mcconnellite (cuprous chromite) (temperature: 300, mass of: O, mass: 27.0) was studied in Boltzmann equation in r2SCAN+U, with O's mass set to 27 (remark: without scattering by spins), where its mean lattice thermal conductivity at 300 K by the Boltzmann equation in r2SCAN+U, with one element's mass changed equals 55.16 W/(m K), its lattice thermal conductivity in its best direction at 300 K by the Boltzmann equation in r2SCAN+U, with one element's mass changed equals 56.17 W/(m K), its lattice thermal conductivity in its worst direction at 300 K by the Boltzmann equation in r2SCAN+U, with one element's mass changed equals 54.66 W/(m K), its ratio of the best direction's lattice thermal conductivity to the worst's at 300 K by the Boltzmann equation in r2SCAN+U, with one element's mass changed equals 1.03, its mean lattice thermal conductivity with one isotope of each element at 300 K by the Boltzmann equation in r2SCAN+U, with one element's mass changed equals 56.65 W/(m K) and its lattice thermal conductivity along a at 300 K by the Boltzmann equation in r2SCAN+U, with one element's mass changed equals 54.66 W/(m K).